{"compound": "monoclinic Cs2GaI4Na", "space_group": "P2/m", "method": "DFT-PBEsol", "unit-cell volume (Z = 1) [Å³]": 345.3}
{"compound": "monoclinic Se8V5", "space_group": "C2/m", "method": "r2SCAN+rVV10", "cell volume V [Å³]": 517.1, "number of formula units Z": 2}
{"compound": "tetragonal ClFe3O8Pb4", "space_group": "P4/mbm", "method": "r2SCAN+U", "unit cell volume (Z = 2) [Å³]": 472.6}
{"compound": "AuAsO3", "space_group": "C2/m", "method": "DFT-HSE06", "conventional cell volume [Å³]": 256.0, "number of formula units Z": 4, "volume per atom [Å³]": 12.80}
{"compound": "tetragonal lead disulfide", "space_group": "I4/mcm", "method": "r2SCAN+rVV10", "volume of the conventional unit cell (12 atoms) [Å³]": 280.9}
{"compound": "SiGe5N8", "space_group": "Pm", "method": "DFT-r2SCAN", "unit cell volume [Å³]": 167.8, "number of atoms in the cell": 14}
{"compound": "trigonal CdHgTe2", "space_group": "P3m1", "method": "Stillinger-Weber (force field)", "unit-cell volume (4 atoms) [Å³]": 135.4}
{"compound": "rhombohedral CsI3In", "space_group": "R-3", "method": "CHGNet 0.3.0 (machine-learned potential)", "volume of the conventional unit cell (hexagonal axes, 30 atoms) [Å³]": 1544}
{"compound": "trigonal AlBa2In3O8", "space_group": "P3", "method": "DFT-r2SCAN", "unit cell volume (14 atoms) [Å³]": 253.6}
{"compound": "orthorhombic AgCdCu", "space_group": "Imma", "method": "DFT-PBEsol", "volume of the conventional unit cell (12 atoms) [Å³]": 196.6}
{"compound": "cubic CoTaTiW", "space_group": "F-43m", "method": "TM", "cell volume V [Å³]": 238.3, "number of atoms in the cell": 16}
{"compound": "monoclinic In4S3Te3", "space_group": "C2/m", "method": "PBE+D3(BJ)", "unit cell volume [Å³]": 540.5, "number of formula units Z": 2}
{"compound": "hexagonal AgGa6Ir", "space_group": "P-6m2", "method": "PET-OMAD-S (machine-learned potential)", "volume of the conventional unit cell (Z = 1) [Å³]": 136.1}
{"compound": "GaAl2N3", "space_group": "P3m1", "method": "CHGNet 0.3.0+D3(BJ) (machine-learned potential)", "unit cell volume (Z = 1) [Å³]": 64.70}
{"compound": "trigonal Al4BN6Y", "space_group": "P3m1", "method": "SevenNet-0 (machine-learned potential)", "unit cell volume (12 atoms) [Å³]": 131.4}
{"compound": "Cs2H2FI3", "space_group": "Fmm2", "method": "optB88-vdW", "cell volume V (Z = 4) [Å³]": 1130}
{"compound": "cubic Pt3V", "space_group": "Pm-3m", "method": "DFT-PBEsol", "unit-cell volume [Å³]": 57.94, "number of atoms in the cell": 4}
{"compound": "orthorhombic N3NaSi2", "space_group": "Imm2", "method": "DFT-HSE06", "volume of the unit cell [Å³]": 127.2, "number of formula units Z": 2, "volume per atom [Å³]": 10.60}
{"compound": "rhombohedral CoGdH6Os", "space_group": "R3m", "method": "DFT-r2SCAN", "unit cell volume (hexagonal axes, 27 atoms) [Å³]": 247.3}
{"compound": "tetragonal CaPtSb2", "space_group": "P4/nmm", "method": "DFT-r2SCAN", "unit cell volume [Å³]": 197.3, "number of atoms in the cell": 8}
{"compound": "hexagonal Ge2IrLa3Sn3", "space_group": "P-62m", "method": "DFT-r2SCAN", "unit-cell volume [Å³]": 226.9, "number of formula units Z": 1}
{"compound": "AgAl3Te5", "space_group": "P1", "method": "DFT-r2SCAN", "unit cell volume [Å³]": 283.5, "number of formula units Z": 1, "volume per atom [Å³]": 31.50}
{"compound": "VWO4", "space_group": "I-4m2", "method": "PET-MAD-S 1.6 (machine-learned potential)", "unit cell volume [Å³]": 123.8, "number of formula units Z": 2, "volume per atom [Å³]": 10.32}
{"compound": "monoclinic CoNiO2", "space_group": "P21/m", "method": "DFT-r2SCAN", "volume of the conventional unit cell [Å³]": 76.88, "number of atoms in the cell": 8, "volume per atom [Å³]": 9.610}